When Li2CaPo2 (P-3m1) is calculated with GGA-PBE, the volume of the unit cell is 146.1 Å³ and the number of formula units Z is 1. We ran GGA-PBE on WVB2 (Pmm2) and found that its volume of the unit cell (4 atoms) is 43.29 Å³ and its volume per atom is 10.82 Å³. We ran MACE-MPA-0 (machine-learned potential) on AgCu2PTe4 (I-42m) and found that its volume of the unit cell is 443.5 Å³, its number of atoms in the cell is 16 and its volume per atom is 27.72 Å³. When tetragonal SnSiC2 (P-4m2) is calculated with MS2, the volume of the unit cell is 51.53 Å³, the number of formula units Z is 1 and the volume per atom is 12.88 Å³. When hexagonal TaNb3N4 (P-6m2) is calculated with GGA-PBEsol, the volume of the unit cell is 83.48 Å³ and the number of formula units Z is 1. When trigonal SiC (P3m1) is calculated with GGA-PBE, the volume of the unit cell is 105.0 Å³, the number of atoms in the cell is 10 and the volume per atom is 10.50 Å³. When orthorhombic Fe13In2Ga (Amm2) is calculated with GGA-PBEsol, the volume of the unit cell (32 atoms) is 393.7 Å³ and the volume per atom is 12.30 Å³. We ran PET-OMAD-S+D3(BJ) (machine-learned potential) on monoclinic Bi4Te3 (C2/m) and found that its volume of the unit cell (Z = 2) is 443.8 Å³ and its volume per atom is 31.70 Å³.